First-principles data

* Mn3MoO6 (R3): r2SCAN+U volume of the unit cell (hexagonal axes) 341.1 Å³, number of atoms in the cell 30
* ZrCo2Si2 (I4/mmm, No. 139): r2SCAN volume of the unit cell (Z = 2) 132.8 Å³
* SnPbSi4C2Ge4 (Cm, No. 8): PET-OMat-S (machine-learned potential) volume of the unit cell (Z = 2) 480.7 Å³, volume per atom 20.03 Å³
* In3GaS4 (P21/m, No. 11): r2SCAN volume of the unit cell 387.5 Å³, number of formula units Z 2
* MnGaSn (I4mm): HSE06 volume of the unit cell (Z = 2) 120.5 Å³
* Cd8Te6SeS (F-43m, No. 216): PBE volume of the unit cell (64 atoms) 2210 Å³
* V3Al3Bi2Sb (C2): LDA volume of the unit cell 307.9 Å³, number of atoms in the cell 18, volume per atom 17.10 Å³
* RbCu2TaTe4 (Ama2, No. 40): r2SCAN volume of the unit cell 1024 Å³, number of atoms in the cell 32, volume per atom 32.00 Å³